Computed values

Compound  Symmetry  Theory  Remark  Result
SnHgCd₂Te₄  P1  PET-OMat-S (machine-learned potential)  -  unit cell volume (Z = 1) 283.1 Å³
AgCo₇  Cm  MACE-MPA-0 (machine-learned potential)  -  cell volume V (Z = 2) 189.3 Å³; volume per atom 11.83 Å³
TiSi3O8  Immm  DFT (r2SCAN)  -  cell volume V (24 atoms) 203.2 Å³
Ni₅NbTi₆  Cmmm  DFT (r2SCAN)  -  unit-cell volume 334.6 Å³; number of atoms in the cell 24; volume per atom 13.94 Å³
Ca2NF  Fd-3m  DFT (r2SCAN)  -  unit-cell volume (64 atoms) 979.2 Å³
VYOSe₂  C2/m  hybrid DFT (HSE06)  -  volume of the unit cell (Z = 4) 358.6 Å³
Cr2Co3Ir3  P-6m2  DFT (r2SCAN)  -  unit cell volume 102.4 Å³; number of formula units Z 1
SnSSe  P-3m1  r2SCAN+D3(BJ)  doubtful  cell volume V (Z = 2) 147.6 Å³; volume per atom 24.60 Å³
ZnPt₄Fe  P4/mmm  PET-OMat-S (machine-learned potential)  -  unit cell volume (Z = 1) 88.43 Å³
CuLi₂Cs₃Te₃  Cmme  r2SCAN+rVV10  -  unit cell volume 1275 Å³; number of atoms in the cell 36; volume per atom 35.41 Å³
InGa2AlAs4  P-42m  DFT (LDA)  -  volume of the unit cell 187.6 Å³; number of formula units Z 1
NiGe  P2₁3  vdW-DF-cx  -  cell volume 103.2 Å³; number of formula units Z 4
PdHf  P4/nmm  DFT-PBEsol  -  unit cell volume (4 atoms) 70.78 Å³
InLiO₂  I4₁/amd  WC  -  unit cell volume 175.1 Å³; number of formula units Z 4
double perovskite NbFeSr₂O₆  I4/m  vdW-DF2  not the ground state  unit cell volume (Z = 2) 270.5 Å³
AlTi  P-6m2  optB86b-vdW  -  volume of the conventional unit cell (2 atoms) 32.85 Å³
Sn₃PbO₈  P2/m  r2SCAN+rVV10  -  unit cell volume (Z = 1) 149.6 Å³; volume per atom 12.47 Å³
Ca4Th3Sn2As8  R-3m  r2SCAN+rVV10  -  volume of the unit cell (hexagonal axes) 1372 Å³; number of formula units Z 3; volume per atom 26.91 Å³
Zn₃CdO₄  P3m1  hybrid DFT (HSE06)  -  unit cell volume (8 atoms) 103.5 Å³; volume per atom 12.94 Å³
Fe₂LiAsO₆  Pmn2₁  r2SCAN+U  -  unit cell volume 198.2 Å³; number of atoms in the cell 20
Zn₅CdOTe₅  P3m1  DFT-PBEsol  -  unit cell volume 313.7 Å³; number of atoms in the cell 12
AuLaSe₂  Pbcm  r2SCAN+rVV10  -  unit cell volume 395.7 Å³; number of formula units Z 4
SnCdF₆  P312  DFT (r2SCAN)  -  unit cell volume (8 atoms) 117.0 Å³
Sn₆S₅Se  P-3m1  DFT-PBEsol  -  unit cell volume 288.5 Å³; number of formula units Z 1